Simulation summary

Mo2Mn2ZnAl2B2 [Cmmm]
functional: DFT (r2SCAN)
volume of the unit cell: 222.3 Å³
number of formula units Z: 2
volume per atom: 12.35 Å³

Lu5LaN6 [C2/m, monoclinic]
functional: DFT (r2SCAN)
volume of the unit cell (Z = 2): 340.5 Å³

wurtzite aluminum antimonide [P63mc, hexagonal]
functional: DFT-PBEsol
volume of the unit cell: 117.2 Å³
number of formula units Z: 2
volume per atom: 29.31 Å³

Mg2Pd3Sb [P-3m1]
functional: DFT (r2SCAN)
volume of the unit cell: 99.41 Å³
number of atoms in the cell: 6